Crystal  Symmetry  Functional  Result
Pd4Sr7O15  Pc  r²SCAN + SOC  valence-band spin splitting 0.00 meV; spin-splitting energy ΔE (CB) 0.00 meV
Ca8SrAs6  R-3  r²SCAN + SOC  valence-band spin splitting 0.00 meV; k-linear spin-splitting coefficient of the valence band 0.00 eV Å; spin-splitting energy ΔE (CB) 0.00 meV; coefficient α of the linear-in-k spin splitting in the conduction band 0.00 eV Å
KMg4P3O12  Pnnm  r²SCAN + SOC  valence-band spin splitting 0.00 meV; k-linear spin-splitting coefficient of the valence band 0.00 eV Å; spin-splitting energy ΔE (CB) 0.00 meV; coefficient α of the linear-in-k spin splitting in the conduction band 0.00 eV Å
C2H4N8O6  P-1  r²SCAN + SOC  valence-band spin splitting 0.00 meV; k-linear spin-splitting coefficient of the valence band 0.00 eV Å; spin-splitting energy ΔE (CB) 0.00 meV; coefficient α of the linear-in-k spin splitting in the conduction band 0.00 eV Å
BaBF10P  P-62m  r²SCAN + SOC  valence-band spin splitting 0.00 meV; spin-splitting energy ΔE (CB) 0.00 meV
Sr2PO3N  Pnma  r²SCAN + SOC  valence-band spin splitting 0.00 meV; k-linear spin-splitting coefficient of the valence band 0.00 eV Å; spin-splitting energy ΔE (CB) 0.00 meV; coefficient α of the linear-in-k spin splitting in the conduction band 0.00 eV Å
SbO5As  P212121  r²SCAN + SOC  valence-band spin splitting 0.00 meV; spin-splitting energy ΔE (CB) 0.00 meV
LaPO4  Pnma  r²SCAN + SOC  valence-band spin splitting 0.00 meV; k-linear spin-splitting coefficient of the valence band 0.00 eV Å; spin-splitting energy ΔE (CB) 0.00 meV; coefficient α of the linear-in-k spin splitting in the conduction band 0.00 eV Å
C6H16N2O7P2Zn  P-1  r²SCAN + SOC  valence-band spin splitting 0.00 meV; k-linear spin-splitting coefficient of the valence band 0.00 eV Å; spin-splitting energy ΔE (CB) 0.00 meV; coefficient α of the linear-in-k spin splitting in the conduction band 0.00 eV Å
Na2Y2O7B2  P21/c  r²SCAN + SOC  valence-band spin splitting 0.00 meV; k-linear spin-splitting coefficient of the valence band 0.00 eV Å; spin-splitting energy ΔE (CB) 0.00 meV; coefficient α of the linear-in-k spin splitting in the conduction band 0.00 eV Å
CoBiTeO6  P-31c  r²SCAN + SOC  valence-band spin splitting 0.00 meV; k-linear spin-splitting coefficient of the valence band 0.00 eV Å; spin-splitting energy ΔE (CB) 0.00 meV; coefficient α of the linear-in-k spin splitting in the conduction band 0.00 eV Å
AgNa2SbCl6  R3  r²SCAN + SOC  valence-band spin splitting 0.00 meV; k-linear spin-splitting coefficient of the valence band 0.07 eV Å; spin-splitting energy ΔE (CB) 9 meV; coefficient α of the linear-in-k spin splitting in the conduction band 0.14 eV Å
C13H18N4O3  C2/c  r²SCAN + SOC  valence-band spin splitting 0.00 meV; k-linear spin-splitting coefficient of the valence band 0.00 eV Å; spin-splitting energy ΔE (CB) 0.00 meV; coefficient α of the linear-in-k spin splitting in the conduction band 0.00 eV Å
C12H9ClN2O4S  Cc  r²SCAN + SOC  valence-band spin splitting 0.00 meV; spin-splitting energy ΔE (CB) 0.00 meV
CaPbBi2O6  R3  r²SCAN + SOC  valence-band spin splitting 16 meV; spin-splitting energy ΔE (CB) 150 meV
RbTlGeOSe2  C2/m  r²SCAN + SOC  valence-band spin splitting 0.00 meV; k-linear spin-splitting coefficient of the valence band 0.00 eV Å; spin-splitting energy ΔE (CB) 0.00 meV; coefficient α of the linear-in-k spin splitting in the conduction band 0.00 eV Å
NO2AsF6  C2/m  r²SCAN + SOC  valence-band spin splitting 0.00 meV; k-linear spin-splitting coefficient of the valence band 0.00 eV Å; spin-splitting energy ΔE (CB) 0.00 meV; coefficient α of the linear-in-k spin splitting in the conduction band 0.00 eV Å
AcSr3Sb2N  Immm  r²SCAN + SOC  valence-band spin splitting 0.00 meV; k-linear spin-splitting coefficient of the valence band 0.00 eV Å; spin-splitting energy ΔE (CB) 0.00 meV; coefficient α of the linear-in-k spin splitting in the conduction band 0.00 eV Å
cubic double perovskite TaBiBa2O6  -  r²SCAN + SOC  valence-band spin splitting 0.00 meV; k-linear spin-splitting coefficient of the valence band 0.00 eV Å; spin-splitting energy ΔE (CB) 0.00 meV; coefficient α of the linear-in-k spin splitting in the conduction band 0.00 eV Å
α-GaPO4  P3121  r²SCAN + SOC  valence-band spin splitting 1 meV; spin-splitting energy ΔE (CB) 0.00 meV
GaK2RbAs2  Ibam  r²SCAN + SOC  valence-band spin splitting 0.00 meV; k-linear spin-splitting coefficient of the valence band 0.00 eV Å; spin-splitting energy ΔE (CB) 0.00 meV; coefficient α of the linear-in-k spin splitting in the conduction band 0.00 eV Å
CsSbS2O8  P212121  r²SCAN + SOC  valence-band spin splitting 3 meV; spin-splitting energy ΔE (CB) 0.00 meV
C28H20N4O10  P-1  r²SCAN + SOC  valence-band spin splitting 0.00 meV; k-linear spin-splitting coefficient of the valence band 0.00 eV Å; spin-splitting energy ΔE (CB) 0.00 meV; coefficient α of the linear-in-k spin splitting in the conduction band 0.00 eV Å
PbO2  I4/m  r²SCAN + SOC  valence-band spin splitting 0.00 meV; k-linear spin-splitting coefficient of the valence band 0.00 eV Å; spin-splitting energy ΔE (CB) 0.00 meV; coefficient α of the linear-in-k spin splitting in the conduction band 0.00 eV Å
Bi(BF4)3  P63/m  r²SCAN + SOC  valence-band spin splitting 0.00 meV; k-linear spin-splitting coefficient of the valence band 0.00 eV Å; spin-splitting energy ΔE (CB) 0.00 meV; coefficient α of the linear-in-k spin splitting in the conduction band 0.00 eV Å
Zr2MgK2S6  C2/m  r²SCAN + SOC  valence-band spin splitting 0.00 meV; k-linear spin-splitting coefficient of the valence band 0.00 eV Å; spin-splitting energy ΔE (CB) 0.00 meV; coefficient α of the linear-in-k spin splitting in the conduction band 0.00 eV Å
Rb4SrCd3F12  Im-3m  r²SCAN + SOC  valence-band spin splitting 0.00 meV; k-linear spin-splitting coefficient of the valence band 0.00 eV Å; spin-splitting energy ΔE (CB) 0.00 meV; coefficient α of the linear-in-k spin splitting in the conduction band 0.00 eV Å
Li7B18Cl  Amm2  r²SCAN + SOC  valence-band spin splitting 0.00 meV; spin-splitting energy ΔE (CB) 0.00 meV
ZnAgF3  R-3  r²SCAN + SOC  valence-band spin splitting 0.00 meV; k-linear spin-splitting coefficient of the valence band 0.00 eV Å; spin-splitting energy ΔE (CB) 0.00 meV; coefficient α of the linear-in-k spin splitting in the conduction band 0.00 eV Å
BeK2S2  Ibam  r²SCAN + SOC  valence-band spin splitting 0.00 meV; k-linear spin-splitting coefficient of the valence band 0.00 eV Å; spin-splitting energy ΔE (CB) 0.00 meV; coefficient α of the linear-in-k spin splitting in the conduction band 0.00 eV Å
TlVO9S2  P212121  r²SCAN + SOC  valence-band spin splitting 0.00 meV; spin-splitting energy ΔE (CB) 0.00 meV
UK2O2Se2  C2/m  r²SCAN + SOC  valence-band spin splitting 0.00 meV; k-linear spin-splitting coefficient of the valence band 0.00 eV Å; spin-splitting energy ΔE (CB) 0.00 meV; coefficient α of the linear-in-k spin splitting in the conduction band 0.00 eV Å